First-principles data

C6H8N2NiO4S (space group Cmcm, No. 63); r2SCAN+rVV10; unit cell volume: 745.4 Å³; number of atoms in the cell: 88
Mg5Si (space group P-62m, No. 189); DFT (r2SCAN); unit cell volume (Z = 1): 124.1 Å³
Hf3Ni4Be2Si2 (space group Immm); DFT (r2SCAN); unit cell volume (Z = 2): 290.2 Å³; volume per atom: 13.19 Å³
Co4Ni (space group I4/m); HSE12s (remark: doubtful: the cell isn't fully relaxed); unit cell volume (10 atoms): 126.8 Å³
VGe2W3 (space group P4/mmm, No. 123); AM05; unit cell volume: 88.06 Å³; number of formula units Z: 1
Sc2Mg2Ag (space group I4/mmm); DFT (r2SCAN); unit cell volume: 219.6 Å³; number of atoms in the cell: 10
BaCaPd2Al4 (space group Amm2, No. 38); PET-OMAD-S (machine-learned potential); unit cell volume (16 atoms): 350.1 Å³
MgHfZrPd (space group P4mm, No. 99); DFT-PBEsol; unit cell volume (4 atoms): 77.77 Å³
potassium fluoride (KF) (space group Pm-3m, No. 221); PET-MAD-S 1.6 (machine-learned potential); unit cell volume: 32.25 Å³; number of atoms in the cell: 2
Cu2GeSe2S (space group Cmc21, No. 36); r2SCAN+rVV10; unit cell volume: 482.6 Å³; number of formula units Z: 4
Ag2AsS3 (space group Imm2, No. 44); PET-OMat-S (machine-learned potential); unit cell volume: 278.0 Å³; number of atoms in the cell: 12
KSr2O6I (space group R-3); DFT (r2SCAN); unit cell volume (hexagonal axes, Z = 3): 462.9 Å³
PdCrO2 (space group R-3m); r2SCANh; unit cell volume (hexagonal axes, 12 atoms): 133.7 Å³; volume per atom: 11.14 Å³
Hf6Ge (space group Cm, No. 8); DFT (r2SCAN); unit cell volume: 3242 Å³; number of formula units Z: 22
Nb3Mo3PtAl (space group Pmm2, No. 25); vdW-DF-C09; unit cell volume (8 atoms): 128.5 Å³
LiMnS2 (space group C2/m); DFT (r2SCAN); unit cell volume: 129.4 Å³; number of atoms in the cell: 8; volume per atom: 16.18 Å³
BaSm2O3 (space group P-3m1); DFT-PBEsol; unit cell volume (6 atoms): 99.68 Å³
Ba6MgSi2 (space group Immm); DFT (r2SCAN); unit cell volume (Z = 4): 1611 Å³; volume per atom: 44.74 Å³
Fe2RuGa3 (space group P4/mmm, No. 123); DFT (r2SCAN) (remark: doubtful: it relaxed to a cell whose proportions differ from the given one's by over 8%); unit cell volume (Z = 1): 78.23 Å³
La3Co2C3 (space group P-62m, No. 189); DFT (r2SCAN); unit cell volume: 134.1 Å³; number of atoms in the cell: 8; volume per atom: 16.76 Å³
cubic rhenium trioxide (space group Pm-3m, No. 221); DFT-PBEsol (remark: doubtful); unit cell volume (Z = 1): 53.48 Å³
RbKPdBr2Cl2 (space group P2/m); DFT (LDA); unit cell volume: 203.3 Å³; number of formula units Z: 1
PbFCl-type BaFCl; DFT-PBE; unit cell volume (6 atoms): 143.5 Å³; volume per atom: 23.92 Å³
InGa3Al2N6 (space group Cm, No. 8); PET-OMat-S (machine-learned potential); unit cell volume: 288.7 Å³; number of atoms in the cell: 24